Sc2HfTe4 in Cmmm by SevenNet-0 (machine-learned potential) -> cell volume 391.8 Å³, number of formula units Z 2, volume per atom 27.98 Å³
IrO6Y2 in P21/c, no. 14 by r2SCAN meta-GGA -> volume of the unit cell 234.5 Å³, number of atoms in the cell 18, volume per atom 13.03 Å³
MgAgCl3 in R-3 by r2SCAN+D3(BJ) -> cell volume V (hexagonal axes) 655.4 Å³, number of atoms in the cell 30
Zr3CN in R-3 by DFT (PBEsol) -> conventional cell volume (hexagonal axes) 436.9 Å³, number of formula units Z 6